Computed values

rhombohedral BaTiO3, Fe interstitial defect (Fe_i) by r²SCAN with HSE06 band edges => full width at half maximum of the emission band at 300 K for hole capture at charge +2 0.65 eV
NaCuZnF6 (P-31c) by r2SCAN => average Na Bader charge 0.92 e, average Cu Bader charge 1.75 e, average Zn Bader charge 1.52 e, average F Bader charge -0.70 e
Ba-Mg-Au-Ga compound Ba2MgAu4Ga3 (P-4m2, #115) by r2SCAN => density 9.23 g/cm³
Mg-Tl-In compound Mg2TlIn (R-3m, #166) by r2SCAN => V_zz(In) -14.5 ×10²¹ V/m², quadrupole asymmetry parameter for indium 0.00, absolute value of eQV_zz/h at the indium nucleus 271 MHz, highest In NQR frequency 45.2 MHz
Sb2O5 (Cmmm), 121Sb Mössbauer spectrum by r2SCAN => antimony isomer shift referenced to InSb 9.54 mm/s, e²qQ for Sb 5.59 mm/s, V_zz(Sb) -12.7 ×10²¹ V/m², quadrupole asymmetry parameter for antimony 0.67
(10-17) NASICON-type CaTi4(PO4)6 surface by r2SCAN (remark: perhaps lowered by a distortion) => surface formation energy 1.02 J/m^2
Rb2TiIBr5 (I4mm, #107) by r²SCAN+rVV10 => electron effective mass 2.70 m_0
Ir-Ta-Al compound Ir2TaAl (I4/mmm, #139) by LDA => net spin moment 0.00 Bohr magnetons per atom
Cs3AuCl2 (I4/mmm) by HSE06 => lowest optical phonon frequency at Γ (imaginary shown as negative) 20.24 cm-1
barium plutonium bromide BaPuBr4 (C2/c, #15) by r²SCAN+rVV10 => electron DOS effective mass 5.1 m_0, effective density of states in the conduction band at 300 K 2.9e+20 per cm³, gap to the next-higher conduction band in the same spin channel 0.10 eV, separation between the spin-up and spin-down conduction band minima 0.66 eV, m_h 49 m_0, hole DOS effective mass 20 m_0
InTe(111)/GaP(110) by r²SCAN+rVV10 (remark: this method failed a lab check: work of separation) => work of separation per unit area 0.79 J/m^2
Zn2V2O7(021)/SnS2(0001) interface by r²SCAN+rVV10 with HSE06 band edges => band offset VBM(Zn2V2O7) − VBM(SnS2) -1.41 eV, band offset CBM(Zn2V2O7) − CBM(SnS2) -0.243 eV